| Formula | Space group | Case | Theory | Remark | Result | observed |
|---|---|---|---|---|---|---|
| Pb3SSe2 | P-3m1 | - | PBEsol | - | frequency of the lowest Γ-point optical mode (negative values denote imaginary frequencies) 46.40 cm-1; mean linear thermal expansivity at 300 K 18.65 ppm/K; in-plane (⊥ c) coefficient of linear thermal expansion at 300 K 18.96 ppm/K; linear thermal expansion coefficient parallel to the c axis at 300 K 18.04 ppm/K; overall Grueneisen parameter (T = 300 K) 2.128; Cp (300 K) 151.86 J/(mol K) | - |
| ScZrRuIr | F-43m | - | r2SCAN | - | E above hull 0.0 meV atom⁻¹; cohesive energy Ec 6.71 eV atom⁻¹; N(EF) 0.23 per eV per atom; Sommerfeld parameter γ from the bare DOS at EF 2.20 mJ/(mol K²); ρ 10.5 g/cm³; formation energy E_f calculated with spin–orbit coupling (SOC) -0.920 eV atom⁻¹ | - |
| HfCo4Ir | #216 | - | r2SCAN | - | E above hull 65 meV atom⁻¹; cohesive energy Ec 5.68 eV atom⁻¹; N(EF) 0.72 per eV per atom; Sommerfeld parameter γ from the bare DOS at EF 10.14 mJ/(mol K²); ρ 13.18 g/cm³; formation energy E_f calculated with spin–orbit coupling (SOC) -0.290 eV atom⁻¹ | - |
| LaZnGa4 | Cmcm | - | r2SCAN | - | E above hull 107 meV atom⁻¹; cohesive energy Ec 3.18 eV atom⁻¹; N(EF) 0.34 per eV per atom; Sommerfeld parameter γ from the bare DOS at EF 4.80 mJ/(mol K²); ρ 6.79 g/cm³ | - |
| D022-TiGa3 | - | - | r2SCAN, harmonic, at constant volume | - | molar heat capacity at constant volume at 298 K (harmonic, r²SCAN) 93.6 J/(mol K) | - |
| Ti5Mo3 | #123 | - | PBEsol+DMFT | - | electronic specific heat coefficient 35.696 mJ/(mol K²) | - |
| Sc6Ge2SiSe3 | #12 | - | r2SCAN | - | E above hull 32 meV atom⁻¹; cohesive energy Ec 5.07 eV atom⁻¹; N(EF) 0.15 per eV per atom; Sommerfeld parameter γ from the bare DOS at EF 4.3 mJ/(mol K²); ρ 4.52 g/cm³ | - |
| Nb3Al2N | #213 | - | r2SCAN | - | isobaric heat capacity at 300 K 129.6 J/(mol K); gravimetric heat capacity (T = 300 K) 0.374 J g⁻¹ K⁻¹; Cel 1.8 J/(mol K) | - |
| ordered MoSe0.5S1.5 | #156 | - | r2SCAN+rVV10 | - | mean atomic volume Vat (T = 300 K) 18.83 Å³/atom; density at 300 K 5.40 g/cm³; static bulk modulus 40 GPa; B(0 K) 39 GPa; B(300 K) 37 GPa; isobaric heat capacity at 300 K 64.5 J/(mol K) | - |
| LiNb3O8 | C2/c | - | r2SCAN | - | phonon entropy at 50 K 11 J/(mol K); phonon entropy at 100 K 47 J/(mol K); phonon entropy at 200 K 137 J/(mol K); phonon entropy at 298 K 217 J/(mol K); phonon entropy at 600 K 395 J/(mol K); phonon entropy at 1000 K 540 J/(mol K) | - |
| Y4S5 | I4/m | - | r2SCAN+rVV10, harmonic, at constant volume | - | molar heat capacity at constant volume at 298 K (harmonic, r²SCAN) 205.2 J/(mol K) | - |
| Fe3Al2Ge | #164 | - | PBEsol+DMFT | - | electronic specific heat coefficient 23.856 mJ/(mol K²) | - |
| RuCo2Ag | #156 | - | PBEsol+DMFT | - | electronic specific heat coefficient 66.08 mJ/(mol K²) | - |
| KNaNbOF5 | #129 | - | r2SCAN | - | CV at 50 K 54.0 J/(mol K); CV at 100 K 111.6 J/(mol K); CV at 200 K 166.5 J/(mol K); CV at 298 K 190.8 J/(mol K); CV at 600 K 213.3 J/(mol K); CV at 1000 K 220.5 J/(mol K) | - |
| Ta4CrW3N4 | #107 | (001) in-plane biaxial strain of +3%, no out-of-plane cell relaxation | PBEsol+DMFT | doubtful: the k-mesh, or the interpolation on it, may be too coarse | electronic specific heat coefficient 8.81 mJ/(mol K²) | - |
| CsV3O6(SeO3)2 | P63 | - | r2SCAN | - | phonon entropy at 50 K 38 J/(mol K); phonon entropy at 100 K 104 J/(mol K); phonon entropy at 200 K 243 J/(mol K); phonon entropy at 298 K 360 J/(mol K); phonon entropy at 600 K 621 J/(mol K); phonon entropy at 1000 K 837 J/(mol K) | - |
| Pd6Ga2Sb | #189 | - | r2SCAN | - | E above hull 54 meV atom⁻¹; cohesive energy Ec 4.18 eV atom⁻¹; N(EF) 0.34 per eV per atom; Sommerfeld parameter γ from the bare DOS at EF 7.29 mJ/(mol K²); ρ 10.5 g/cm³; formation energy E_f calculated with spin–orbit coupling (SOC) -0.530 eV atom⁻¹ | - |
| V3Rh | #71 | - | r2SCAN | - | E above hull 70 meV atom⁻¹; cohesive energy Ec 5.16 eV atom⁻¹; N(EF) 0.82 per eV per atom; Sommerfeld parameter γ from the bare DOS at EF 7.72 mJ/(mol K²); ρ 8.01 g/cm³ | V3Rh (Pm-3n): Sommerfeld coefficient 10.04 mJ/(mol K²) |
| Mg2Fe3Ge | P63/mmc | - | r2SCAN | - | E above hull 146 meV atom⁻¹; cohesive energy Ec 3.58 eV atom⁻¹; N(EF) 0.49 per eV per atom; Sommerfeld parameter γ from the bare DOS at EF 6.96 mJ/(mol K²); ρ 5.32 g/cm³ | - |
| Y2PdAl | #225 | - | r2SCAN | - | E above hull 98 meV atom⁻¹; cohesive energy Ec 4.59 eV atom⁻¹; N(EF) 0.72 per eV per atom; Sommerfeld parameter γ from the bare DOS at EF 6.80 mJ/(mol K²); ρ 5.65 g/cm³ | - |
| MoIr | #123 | - | r2SCAN | - | E above hull 22 meV atom⁻¹; cohesive energy Ec 6.69 eV atom⁻¹; N(EF) 0.45 per eV per atom; Sommerfeld parameter γ from the bare DOS at EF 2.12 mJ/(mol K²); ρ 16.22 g/cm³; formation energy E_f calculated with spin–orbit coupling (SOC) -0.317 eV atom⁻¹ | - |
| MnIrZn4 | #63 | - | r2SCAN | - | E above hull 7 meV atom⁻¹; cohesive energy Ec 2.95 eV atom⁻¹; N(EF) 0.23 per eV per atom; Sommerfeld parameter γ from the bare DOS at EF 3.30 mJ/(mol K²); ρ 10.22 g/cm³; formation energy E_f calculated with spin–orbit coupling (SOC) -0.235 eV atom⁻¹ | - |
| Y3GeOS | #11 | - | r2SCAN | - | E above hull 87 meV atom⁻¹; cohesive energy Ec 5.85 eV atom⁻¹; N(EF) 0.28 per eV per atom; Sommerfeld parameter γ from the bare DOS at EF 3.96 mJ/(mol K²); ρ 4.76 g/cm³ | - |
| Ag2HgSnTe2Se2 | #42 | - | r2SCAN+rVV10 | - | E above hull 47 meV atom⁻¹; cohesive energy Ec 2.81 eV atom⁻¹; N(EF) 0.015 per eV per atom; Sommerfeld parameter γ from the bare DOS at EF 0.32 mJ/(mol K²); ρ 6.47 g/cm³; formation energy E_f calculated with spin–orbit coupling (SOC) -0.190 eV atom⁻¹ | - |